Computed values

Within DFT-r2SCAN, BaMgTe₂ in P4/mmm, No. 123 is found to have a c33 of 79.21 GPa, a c44 of 13.54 GPa, a Poisson's ratio from the Hill-averaged bulk and shear moduli of 0.264, a longitudinal acoustic velocity (polycrystalline average) of 3.629 km s⁻¹, a polycrystalline shear wave velocity of 2.056 km s⁻¹ and a Debye temperature from elastic constants of 204.8 K.

TaRh5 in P-62m was studied in DFT-PBEsol, where its c33 equals 517.0 GPa, its c44 equals 111.6 GPa, its polarization-averaged intraband plasma energy equals 4.397 eV, its intraband plasma frequency ωp (E ∥ ab) equals 4.013 eV, its c-axis unscreened plasma energy equals 5.079 eV and its direction-averaged ρλ equals 7.909 10⁻¹⁶ Ω m².

half-Heusler titanium nickel tin was studied in vdW-DF3-opt2, where its c33 equals 231 GPa, its c44 equals 67.3 GPa and its c66 equals 67.3 GPa.

ScSe (scandium monoselenide) in P6₃/mmc, No. 194 (lattice parameters set to ScTe values) was studied in DFT-PBEsol, where its c33 equals 72.46 GPa, its c44 equals 33.26 GPa, its Poisson's ratio from the Hill-averaged bulk and shear moduli equals 0.152, its longitudinal acoustic velocity (polycrystalline average) equals 4.062 km s⁻¹, its polycrystalline shear wave velocity equals 2.602 km s⁻¹ and its Debye temperature from elastic constants equals 293.2 K.